DFT results

compound; symmetry; method; remark; result
CoPt₂; Immm; r2SCAN meta-GGA; -; "interband imaginary permittivity ε″ at 0.5 eV 75; interband imaginary permittivity ε″ at 0.75 eV 68; interband imaginary permittivity ε″ at 1 eV 51; interband imaginary permittivity ε″ at 1.25 eV 44; interband imaginary permittivity ε″ at 1.5 eV 41; interband imaginary permittivity ε″ at 2 eV 26"
amorphous Sn47Zn30Zr23 oxide; -; r2SCAN+rVV10; a learned potential made the glass; "Cahill–Pohl κ_min at 300 K 1.0 W/(m K); high-temperature minimum thermal conductivity (Cahill model) 1.1 W/(m K); longitudinal sound velocity vl 5.43 km/s; transverse sound velocity 2.76 km/s"